First-principles data

r²SCAN run on monoclinic Rh₂Sn₅ [C2/c, monoclinic] finished: volume of the conventional unit cell (Z = 4) = 603.1 Å³